{"formula": "W2PdPt3", "sg": "Pmm2", "xc": "r²SCAN", "free-carrier plasma energy without interband screening [eV]": 5.64, "minimum principal-axis bare plasma energy ħω_p,min [eV]": 3.53, "lowest plasmon excitation energy [eV]": 20.19, "solar absorptivity of the opaque material [%]": 39, "luminous transmittance of a 10 nm thick film [%]": 15, "width of the photon-energy range with hyperbolic dispersion [eV]": 0.12}
{"formula": "Mg2SnS4", "sg": "Pnma", "case": "substitutional antimony on the tin site", "xc": "DD-RSH-CAM", "(0/1+) thermodynamic transition level above the valence band edge [eV]": 2.57, "(0/1+) thermodynamic transition level below the conduction band edge [eV]": 1.31, "(1−/0) thermodynamic transition level above the valence band edge [eV]": 2.73, "(1−/0) thermodynamic transition level below the conduction band edge [eV]": 1.16}
{"formula": "MgZn4SSe4", "sg": "I-4m2", "xc": "optB88-vdW", "atomic volume [A^3/atom]": 23.3}
{"formula": "Ca4LaB3O10", "sg": "Cm", "case": "at 7.5 GPa", "xc": "r²SCAN", "min. optical phonon freq. at Γ (imag. as negative) [cm-1]": 33.36, "relative permittivity ε_r (electronic contribution, averaged over directions)": 3.112, "n_avg (long-wavelength limit, mean over directions)": 1.764}
{"formula": "Ba2InTiTe5", "sg": "Cmc21", "xc": "r2SCAN+rVV10", "electron DOS effective mass [mₑ]": 7.3, "conduction band effective density of states N_c at 300 K [per cm³]": 5e+20, "energy offset of the next same-spin conduction band [eV]": 0.00, "hole effective mass [mₑ]": 3.7, "density of states effective mass of holes [mₑ]": 8.0, "valence-band effective DOS at 300 K [per cm³]": 5.7e+20}
{"formula": "ferberite (FeWO4)", "sg": "P2/c", "xc": "r2SCAN+U", "magnetic moment per atom [Bohr magnetons per atom]": 0.00}
{"formula": "glassy SiN0.724 (density 2.301 g/cm³)", "xc": "r2SCAN with HSE06's shift", "remark": "a learned potential made the glass; this method failed a lab check: refractive index", "refractive index at a wavelength of 633 nm": 2.821}
{"formula": "Hf2TiSiC4", "sg": "P3m1", "case": "ordering with P3m1 symmetry, 30% of pairs unlike", "xc": "PET-OMat-S (machine-learned potential)", "shear modulus (VRH average) [GPa]": 49.67, "Hill Young's modulus E_H [GPa]": 135.0, "elastic tensor component C11 [GPa]": 236.2, "elastic tensor component C12 [GPa]": 121.1, "elastic tensor component C13 [GPa]": 124.4, "elastic tensor component C33 [GPa]": 224.0}
{"formula": "RbAg3Te2", "sg": "C2/m", "xc": "HSE06", "calculated VBM–CBM gap [eV]": 0.98}
{"formula": "C8H10FeN4O6S2", "sg": "P-1", "xc": "r2SCAN+rVV10", "elastic constant C44 [GPa]": 22.0, "elastic constant C55 [GPa]": 19.0, "elastic constant C66 [GPa]": 26.7, "elastic constant C14 [GPa]": -0.3, "elastic constant C15 [GPa]": -7.1, "elastic constant C16 [GPa]": -23.8}
{"formula": "Sr3Cr2O6", "sg": "I4/mmm", "xc": "HSE06", "E_f [eV atom⁻¹]": -2.59}
{"formula": "Sc6SbAs5", "sg": "C2/m", "xc": "r²SCAN", "E_f [eV atom⁻¹]": -1.49}
{"formula": "Mg2RhB6", "sg": "Pbam", "xc": "r²SCAN", "modulus of elasticity in shear [GPa]": 143, "Young's modulus E [GPa]": 344, "Poisson ratio": 0.20, "D_calc [g/cm³]": 4.28, "B [GPa]": 191, "Ranganathan–Ostoja-Starzewski anisotropy index": 0.57}
{"formula": "MgZn2(AsO4)2", "sg": "P21/c", "xc": "r²SCAN", "vibrational free energy at 50 K [meV atom⁻¹]": 73, "vibrational free energy at 100 K [meV atom⁻¹]": 71, "vibrational free energy at 200 K [meV atom⁻¹]": 61, "vibrational free energy at 298 K [meV atom⁻¹]": 45, "vibrational free energy at 600 K [meV atom⁻¹]": -41, "vibrational free energy at 1000 K [meV atom⁻¹]": -209}
{"formula": "Cu2CdGeTe4", "sg": "I-42m", "xc": "r2SCAN+rVV10", "ab-plane effective electron mass [mₑ]": 0.19, "electron effective mass along the c axis [mₑ]": 0.25}
{"formula": "amorphous Sm0.7Nb0.3O1.8 on 4H-SiC", "xc": "r2SCAN with hybrid band edges", "remark": "a learned potential made the glass; this method failed a lab check: barrier for electrons; 4f levels left out", "conduction-band offset (insulator minus the semiconductor) [eV]": -0.08}